compound & symmetry & functional & net spin moment [Bohr magnetons per atom] \\
\hline
orthorhombic Ni₂BaP₄ & Immm & r2SCAN meta-GGA & 0.0 \\
Co3Ir & Pm-3m & r2SCAN meta-GGA & 1.7 \\
tetragonal Sn₂Te₃ & P4/nmm & r²SCAN+rVV10 & 0.0 \\
rhombohedral Sc₇Cl₁₂ & R3 & r2SCAN meta-GGA & 0.0 \\
rhombohedral IrFeMoGe & R3m & r2SCAN meta-GGA & 0.0 \\
Eu2Zn(BO3)2 & C2/m & r2SCAN meta-GGA & 1.3 \\
orthorhombic SrB₂C₈ & Pnna & HSE06 hybrid DFT & 0.0 \\
Ba6ZrO8 & Fm-3m & r²SCAN+rVV10 & 0.0 \\